r2SCAN gives CaHgLi (space group Cmcm) an ε_1 at 633 nm of -14 and an ε_2 at 633 nm of 11.
r2SCAN predicts that Hf5TaRu4 (space group P4/mmm) has an ε_1 at 633 nm of 2.9 and an ε_2 at 633 nm of 24.
r2SCAN gives FeHf₂Ir (space group P4/mmm) an ε_1 at 633 nm of 4.6 and an ε_2 at 633 nm of 18.
r2SCAN gives AgCa₂Sn₂ (space group C2/m) an ε_1 at 633 nm of 8.5 and an ε_2 at 633 nm of 23.
r2SCAN predicts that Ca₂GeNi₄Si₃ (space group P-4m2) has an ε_1 at 633 nm of -8.0 and an ε_2 at 633 nm of 10.
r2SCAN gives Cu₃Se₄W (space group P-43m) an ε_1 at 633 nm of 13 and an ε_2 at 633 nm of 2.7.
r2SCAN gives CoNiRh (space group Imm2) an ε_1 at 633 nm of -14 and an ε_2 at 633 nm of 28.
r2SCAN predicts that Ca2GaGe3 (space group Cm) has an ε_1 at 633 nm of 0.18 and an ε_2 at 633 nm of 22.
r2SCAN gives TiNb3Mo (space group Cm) an ε_1 at 633 nm of -5.0 and an ε_2 at 633 nm of 22.
r2SCAN gives HoIn (space group Pm-3m) an ε_1 at 633 nm of -4.5 and an ε_2 at 633 nm of 27.
r2SCAN predicts that Al₂Ga₂Rh₃ (space group R-3m) has an ε_1 at 633 nm of -3.0 and an ε_2 at 633 nm of 18.
r2SCAN predicts that ordered ZnGa₀.₅Al₄.₅ (space group P4/mmm) has an ε_1 at 633 nm of -51 and an ε_2 at 633 nm of 43.
r2SCAN gives Mg2Pt2In (space group C2/c) an ε_1 at 633 nm of -2.9 and an ε_2 at 633 nm of 13.
r2SCAN+rVV10 predicts that GeLa₂Se (space group P4/mmm) has an ε_1 at 633 nm of 3.5 and an ε_2 at 633 nm of 7.8.
r2SCAN gives AgAlY₂ (space group Fm-3m) an ε_1 at 633 nm of -1.6 and an ε_2 at 633 nm of 15.
r2SCAN predicts that Ag₅Au₆Zn (space group Cmmm) has an ε_1 at 633 nm of -16 and an ε_2 at 633 nm of 3.2.